{"compound": "AcSbTe3Se", "space_group": "No. 129", "method": "r²SCAN+rVV10, for the best-conducting or the mean polarisation", "energy of the lowest plasmon for the best-conducting or the mean polarisation [eV]": 15.09}